DFT results

According to r²SCAN, Sc2Sn3Zn6 (P-62m) has an E above hull of 145 meV atom⁻¹, a cohesive energy per atom of 2.58 eV/atom, a density of states at the Fermi energy of 0.22 per eV per atom, a γ_band of 5.7 mJ/(mol K²), a crystallographic density Dx of 6.53 g cm⁻³ and an E_form (SOC) of -0.156 eV/atom.